Within r²SCAN, BaRu2SbP (I4mm) is found to have a unit cell volume of 224.6 Å³, a number of formula units Z of 2 and a volume per atom of 22.46 Å³. Within r²SCAN, YTa3N6 (Pmc21) is found to have a unit cell volume (20 atoms) of 213.6 Å³. cubic Ca2TiGeO6 (Fm-3m) was studied in LDA, where its unit cell volume equals 427.9 Å³ and its number of atoms in the cell equals 40. rhombohedral LiSr4CeCd4As7 (R3m) was studied in r²SCAN, where its unit cell volume (hexagonal axes) equals 1336 Å³, its number of formula units Z equals 3 and its volume per atom equals 26.20 Å³. Within SevenNet-0 (machine-learned potential), rhombohedral MgZnS2 (R3m) is found to have a unit cell volume (hexagonal axes) of 518.8 Å³ and a number of atoms in the cell of 24. triclinic Bi3NbO5 (P-1) was studied in r2SCAN+rVV10, where its unit cell volume (Z = 8) equals 1261 Å³ and its volume per atom equals 17.51 Å³. orthorhombic Ca2Ni2O5 (Pbam) was studied in r²SCAN, where its unit cell volume (18 atoms) equals 197.6 Å³. Sn5As6 (P-3m1) was studied in r²SCAN, where its unit cell volume equals 292.1 Å³, its number of formula units Z equals 1 and its volume per atom equals 26.55 Å³.